| Compound | Space group | Functional | Result |
|---|---|---|---|
| GaInAsN | Pmm2 | DFT (PBEsol) | unit cell volume (Z = 1) 74.38 Å³ |
| CsTlO₂ | P6₃/mmc | r2SCANh | unit cell volume 144.2 Å³; number of formula units Z 2 |
| Eu₃Tl₂ | C2/c | r2SCAN+rVV10 | unit cell volume 644.6 Å³; number of atoms in the cell 20; volume per atom 32.23 Å³ |
| Mo₂WAl | Fm-3m | DFT (PBEsol) | unit cell volume 242.7 Å³; number of formula units Z 4 |
| NiRhPtSn | F-43m | DFT (r2SCAN) | unit cell volume 238.1 Å³; number of atoms in the cell 16 |
| Pd₂InMg | Fm-3m | DFT (PBEsol) | unit cell volume 261.3 Å³; number of formula units Z 4; volume per atom 16.33 Å³ |
| BaAl₂O₃(TeO₃) | P-1 | DFT (r2SCAN) | unit cell volume (80 atoms) 1144 Å³ |
| Cd3BeS4 | I-42m | DFT (r2SCAN) | unit cell volume 353.0 Å³; number of formula units Z 2 |
| AgAuSn₆ | R-3 | DFT (r2SCAN) | unit cell volume (hexagonal axes, 24 atoms) 611.3 Å³ |
| CaGaC | P4/nmm | BLYP | unit cell volume 113.3 Å³; number of formula units Z 2 |
| Y₂Cu₂O₅ | Pnma | DFT (r2SCAN) | unit cell volume (36 atoms) 494.3 Å³; volume per atom 13.73 Å³ |
| CoGa₃ | P4₂/mnm | PET-OMat-S (machine-learned potential) | unit cell volume 255.5 Å³; number of atoms in the cell 16 |